{"compound": "Li3TcH6", "space_group": "Pnnm", "method": "r²SCAN", "solar absorptance of an opaque sample [%]": 69, "T_lum (film thickness 10 nm) [%]": 76, "width of the hyperbolic frequency range [eV]": 0.75, "interband ε2 averaged over 800–2500 nm": 8.8}
{"compound": "Sc4SnGe2", "space_group": "I-42d", "method": "r²SCAN", "solar absorptance of an opaque sample [%]": 48, "T_lum (film thickness 10 nm) [%]": 27, "width of the hyperbolic frequency range [eV]": 0.00, "interband ε2 averaged over 800–2500 nm": 30}
{"compound": "LaIrAsF", "space_group": "P4/nmm", "method": "r²SCAN", "solar absorptance of an opaque sample [%]": 59, "T_lum (film thickness 10 nm) [%]": 27, "width of the hyperbolic frequency range [eV]": 0.00, "interband ε2 averaged over 800–2500 nm": 11}
{"compound": "LaTa4O12", "space_group": "Im-3m", "method": "r²SCAN", "solar absorptance of an opaque sample [%]": 86, "T_lum (film thickness 10 nm) [%]": 94, "interband ε2 averaged over 800–2500 nm": 2.1}
{"compound": "MnIn2SbO8", "space_group": "Cmmm", "method": "r²SCAN+U", "solar absorptance of an opaque sample [%]": 83, "T_lum (film thickness 10 nm) [%]": 80, "width of the hyperbolic frequency range [eV]": 0.00, "interband ε2 averaged over 800–2500 nm": 2.8}
{"compound": "TiCoRuGa", "space_group": "F-43m", "method": "r²SCAN", "solar absorptance of an opaque sample [%]": 45, "T_lum (film thickness 10 nm) [%]": 19, "interband ε2 averaged over 800–2500 nm": 24}
{"compound": "Ag2CdSnS4", "space_group": "Pm", "method": "r²SCAN+rVV10", "solar absorptance of an opaque sample [%]": 78, "T_lum (film thickness 10 nm) [%]": 72, "width of the hyperbolic frequency range [eV]": 0.00, "interband ε2 averaged over 800–2500 nm": 2.0}